| formula | space group | system | functional | result |
|---|---|---|---|---|
| CaAl2Si2-type BaMg2As2 | P-3m1 | at 600 K | r²SCAN+rVV10 | lattice thermal conductivity 3.1 W/(m K); isotopically pure lattice thermal conductivity 3.2 W/(m K); lattice thermal conductivity in 100 nm grains 2.3 W/(m K); lattice thermal diffusivity 2.1 mm²/s; isochoric heat capacity 1.52 MJ/(m³ K); heat capacity weighted anharmonic linewidth percent of frequency 2.3 |
| BaYSi4N7 | No. 186 | at 600 K | r²SCAN | lattice thermal conductivity 5.1 W/(m K); isotopically pure lattice thermal conductivity 5.2 W/(m K); lattice thermal conductivity in 100 nm grains 3.5 W/(m K); lattice thermal diffusivity 1.7 mm²/s; isochoric heat capacity 2.97 MJ/(m³ K); heat capacity weighted anharmonic linewidth percent of frequency 1.6 |
| MnTiGeO6 | No. 102 | at 300 K | r²SCAN+U | lattice thermal conductivity (a) 17 W/(m K); lattice thermal conductivity (b) 17 W/(m K); lattice thermal conductivity (c) 21 W/(m K) |
| MnV2Se4 | No. 12 | at 600 K | r²SCAN | lattice thermal conductivity 2.1 W/(m K); isotopically pure lattice thermal conductivity 2.1 W/(m K); lattice thermal conductivity in 100 nm grains 1.8 W/(m K); lattice thermal diffusivity 1.0 mm²/s; isochoric heat capacity 2.03 MJ/(m³ K); heat capacity weighted anharmonic linewidth percent of frequency 3.1 |